DFT results

Task: estimate the r2SCAN result for Au$_{2}$La$_{6}$ORu (space group P2$_{1}$/c, #14).
Answer: energy above hull 76 meV/atom, cohesive energy 4.99 eV/atom, states at Fermi level 0.77 per eV per atom, unenhanced Sommerfeld coefficient 18.2 mJ/(mol K²), density 8.03 g/cm³ and formation energy with spin-orbit coupling -1.044 eV/atom

Q: What does r2SCAN give for Ni$_{50}$Ta$_{50}$ glass (remark: a learned potential made the glass; some cells are partly ordered)?
A: The states at Fermi level is 0.82 per eV per atom and the bare Sommerfeld coefficient is 2.3 ×10⁻⁴ k_B/K per atom.

Task: estimate the r2SCAN result for FeNbRhZn (space group F-43m, #216).
Answer: energy above hull 103 meV/atom, cohesive energy 4.75 eV/atom, states at Fermi level 0.54 per eV per atom, unenhanced Sommerfeld coefficient 5.12 mJ/(mol K²) and density 9.35 g/cm³

Task: estimate the PBEsol+DMFT result for C$_{3}$Mo$_{2}$Zr$_{2}$ (space group R-3m, #166).
Answer: electronic heat capacity coefficient γ 7.378 mJ/(mol K²)

Task: estimate the PBEsol+DMFT result for Co5Ir (space group P4/mmm).
Answer: electronic heat capacity coefficient γ 74.82 mJ/(mol K²)

Q: What does r2SCAN give for NiSi$_{3}$Y$_{3}$ (space group Imm2, #44)?
A: The energy above hull is 52 meV/atom, the cohesive energy is 5.28 eV/atom, the states at Fermi level is 0.53 per eV per atom, the unenhanced Sommerfeld coefficient is 8.75 mJ/(mol K²) and the density is 4.77 g/cm³.

Q: What does PBEsol+DMFT give for Cu3Ni3Cd2 (space group Pmmm)?
A: The electronic heat capacity coefficient γ is 11.744 mJ/(mol K²).

Task: estimate the r2SCAN result for Mn$_{2}$SiY (space group R3m, #160).
Answer: energy above hull 102 meV/atom, cohesive energy 4.21 eV/atom, states at Fermi level 0.44 per eV per atom, unenhanced Sommerfeld coefficient 4.20 mJ/(mol K²) and density 5.10 g/cm³

Q: What does r2SCAN give for Ga$_{3}$SnSr (space group Imm2, #44)?
A: The energy above hull is 58 meV/atom, the cohesive energy is 3.11 eV/atom, the states at Fermi level is 0.24 per eV per atom, the unenhanced Sommerfeld coefficient is 2.80 mJ/(mol K²), the density is 5.80 g/cm³ and the formation energy with spin-orbit coupling is -0.392 eV/atom.

Task: estimate the PBEsol+DMFT result for ZrRuCo4 (space group F-43m).
Answer: electronic heat capacity coefficient γ 71.94 mJ/(mol K²)

Task: estimate the r²SCAN+U result for A-phase O$_{2}$V (space group P4/ncc, #130).
Answer: vibrational entropy (50 K) 1.5 J/(mol K), vibrational entropy (100 K) 8.7 J/(mol K), vibrational entropy (200 K) 28.8 J/(mol K), vibrational entropy (298 K) 48.0 J/(mol K), vibrational entropy (600 K) 91.5 J/(mol K) and vibrational entropy (1000 K) 127.5 J/(mol K)
Experimentally, O2V (P4/ncc) has a standard entropy of 51.46 J/(mol K) (A (low-temperature), 298 K).

Q: What does r2SCAN give for LaRhSn (space group Pnma)?
A: The energy above hull is 0.0 meV/atom, the cohesive energy is 5.14 eV/atom, the states at Fermi level is 0.29 per eV per atom, the unenhanced Sommerfeld coefficient is 2.04 mJ/(mol K²), the density is 8.58 g/cm³ and the formation energy with spin-orbit coupling is -0.931 eV/atom.
When LaRhSn (ZrNiAl type, P-62m) is measured, the Sommerfeld coefficient is 8.79 mJ/(mol K²) (single crystal, fit over 2-15 K, specific heat).

Q: What does r2SCAN give for Ca2Rh3Bi (space group R-3m)?
A: The energy above hull is 61 meV/atom, the cohesive energy is 4.29 eV/atom, the states at Fermi level is 0.51 per eV per atom, the unenhanced Sommerfeld coefficient is 7.26 mJ/(mol K²), the density is 8.36 g/cm³ and the formation energy with spin-orbit coupling is -0.470 eV/atom.

Task: estimate the r2SCAN result for TlCu4Se3 (space group P4/mmm).
Answer: energy above hull 18 meV/atom, cohesive energy 3.40 eV/atom, states at Fermi level 0.35 per eV per atom, unenhanced Sommerfeld coefficient 6.64 mJ/(mol K²), density 7.44 g/cm³ and formation energy with spin-orbit coupling -0.221 eV/atom

Task: estimate the PBEsol+DMFT result for Al$_{2}$FeIr$_{2}$PdTi$_{2}$ (space group P-4m2, #115) (-2% equibiaxial strain in (001)).
Answer: electronic heat capacity coefficient γ 13.568 mJ/(mol K²)

Task: estimate the r2SCAN result for Zr4NbC5 (space group I4/mmm).
Answer: vibrational entropy (50 K) 6 J/(mol K), vibrational entropy (100 K) 34 J/(mol K), vibrational entropy (200 K) 107 J/(mol K), vibrational entropy (298 K) 174 J/(mol K), vibrational entropy (600 K) 322 J/(mol K) and vibrational entropy (1000 K) 444 J/(mol K)

Q: What does r2SCAN give for Pd$_{6}$SSnTe (space group I4mm, #107)?
A: The energy above hull is 25 meV/atom, the cohesive energy is 4.09 eV/atom, the states at Fermi level is 0.51 per eV per atom, the unenhanced Sommerfeld coefficient is 10.89 mJ/(mol K²), the density is 9.59 g/cm³ and the formation energy with spin-orbit coupling is -0.409 eV/atom.

Task: estimate the r2SCAN result for CCo$_{2}$Si$_{2}$Y$_{2}$ (space group C2/m, #12).
Answer: energy above hull 0.0 meV/atom, cohesive energy 5.63 eV/atom, states at Fermi level 0.50 per eV per atom, unenhanced Sommerfeld coefficient 8.33 mJ/(mol K²) and density 5.65 g/cm³

Task: estimate the r2SCAN result for In$_{9}$Ir$_{4}$Sc$_{11}$ (space group Cmmm, #65).
Answer: energy above hull 2 meV/atom, cohesive energy 4.69 eV/atom, states at Fermi level 0.45 per eV per atom, unenhanced Sommerfeld coefficient 25.7 mJ/(mol K²), density 7.68 g/cm³ and formation energy with spin-orbit coupling -0.756 eV/atom

Q: What does r2SCAN give for O$_{5}$Te$_{2}$ (space group P2$_{1}$, #4)?
A: The isochoric heat capacity (50 K) is 19.6 J/(mol K), the isochoric heat capacity (100 K) is 52.5 J/(mol K), the isochoric heat capacity (200 K) is 100.8 J/(mol K), the isochoric heat capacity (298 K) is 128.8 J/(mol K), the isochoric heat capacity (600 K) is 159.6 J/(mol K) and the isochoric heat capacity (1000 K) is 168.7 J/(mol K).

Q: What does a learned potential, harmonic, at constant volume, without any electrons' part, on a structure that the potential relaxed and DFT didn't give for O$_{2}$Te (space group P2$_{1}$/c, #14)?
A: The harmonic heat capacity at 298 K by a learned potential is 56.7 J/(mol K).
Measurements on O2Te (P41212) find a heat capacity of 15.89 cal/(mol K) (298 K).

Q: What does r²SCAN+rVV10 give for AlCu$_{2}$MnTe$_{4}$ (space group I-42m, #121)?
A: The isochoric heat capacity (50 K) is 80.8 J/(mol K), the isochoric heat capacity (100 K) is 140.0 J/(mol K), the isochoric heat capacity (200 K) is 179.2 J/(mol K), the isochoric heat capacity (298 K) is 189.6 J/(mol K), the isochoric heat capacity (600 K) is 196.8 J/(mol K) and the isochoric heat capacity (1000 K) is 198.4 J/(mol K).

Task: estimate the r²SCAN+rVV10 result for Ta$_{2}$O$_{5}$-ZrO$_{2}$-TiO$_{2}$ glass (molar ratio 27.4:48.4:24.2) (remark: a learned potential made the glass).
Answer: vibrational entropy at 300 K 2.30 k_B per atom and zero-point energy 71.4 meV/atom

Q: What does r2SCAN give for BaGaMgSn$_{2}$ (space group I-4m2, #119)?
A: The energy above hull is 64 meV/atom, the cohesive energy is 3.08 eV/atom, the states at Fermi level is 0.50 per eV per atom, the unenhanced Sommerfeld coefficient is 5.85 mJ/(mol K²), the density is 5.44 g/cm³ and the formation energy with spin-orbit coupling is -0.460 eV/atom.

Task: estimate the r²SCAN+rVV10 result for PuBr3-type Br$_{3}$Nd.
Answer: vibrational entropy (50 K) 27.2 J/(mol K), vibrational entropy (100 K) 71.6 J/(mol K), vibrational entropy (200 K) 132.4 J/(mol K), vibrational entropy (298 K) 170.8 J/(mol K), vibrational entropy (600 K) 239.6 J/(mol K) and vibrational entropy (1000 K) 290.4 J/(mol K)
Experimentally, it has a standard entropy of 194.1 J/(mol K) (298.15 K).

Task: estimate the PBEsol+DMFT result for Zr3Ti2N5 (space group I4/mmm).
Answer: electronic heat capacity coefficient γ 10.87 mJ/(mol K²)

Task: estimate the r2SCAN result for Hf$_{4}$In$_{5}$V$_{2}$ (space group P2/m, #10).
Answer: energy above hull 42 meV/atom, cohesive energy 4.42 eV/atom, states at Fermi level 0.42 per eV per atom, unenhanced Sommerfeld coefficient 10.9 mJ/(mol K²), density 9.91 g/cm³ and formation energy with spin-orbit coupling -0.171 eV/atom

Q: What does r2SCAN give for Ca6ZrS8 (space group Fm-3m)?
A: The vibrational entropy (50 K) is 24 J/(mol K), the vibrational entropy (100 K) is 110 J/(mol K), the vibrational entropy (200 K) is 288 J/(mol K), the vibrational entropy (298 K) is 420 J/(mol K), the vibrational entropy (600 K) is 669 J/(mol K) and the vibrational entropy (1000 K) is 858 J/(mol K).

Task: estimate the a learned potential, harmonic, at constant volume, on a structure that the potential relaxed and DFT didn't result for MgAl3NOF12 (space group R3m).
Answer: harmonic heat capacity at 298 K by a learned potential 340 J/(mol K)

Q: What does PBEsol+DMFT at 600 K with a fixed double counting give for Cu$_{3}$Ni$_{2}$ (space group P4$_{1}$32, #213) (double counting: fixed, bands: pbesol, kelvin: 600)?
A: The magnetic ions' share of the states at the poorer edge of the gap by DMFT, taken as 0 if there is no gap or a wide band sets it is 0.00 % and the electronic heat capacity coefficient by DMFT is 11.5 mJ/(mol K²).

Q: What does r²SCAN, harmonic, at constant volume give for NiGe (space group P4/nmm)?
A: The harmonic heat capacity at 298 K by r2SCAN is 47.0 J/(mol K).

Task: estimate the PBEsol+DMFT result for the (110) surface of MgNbRuAl (space group F-43m) (4.4 Å film).
Answer: electronic heat capacity coefficient γ 14.276 mJ/(mol K²)